Calculated properties

At the r²SCAN level, Ga3NiCo2 (space group P4/mmm) shows an elastic constant (C11) of 239 GPa, an elastic constant (C12) of 153 GPa, an elastic constant (C13) of 146 GPa, an elastic constant (C33) of 238 GPa, an elastic constant (C44) of 111 GPa and an elastic constant (C66) of 112 GPa.
According to r2SCAN+rVV10, GeCl2 (germanium dichloride) (space group C2/c) (remark: elastically unstable) has an elastic constant (C11) of 30.4 GPa, an elastic constant (C12) of 8.6 GPa, an elastic constant (C13) of 16.9 GPa, an elastic constant (C22) of 14.7 GPa, an elastic constant (C23) of 6.8 GPa and an elastic constant (C33) of 19.6 GPa.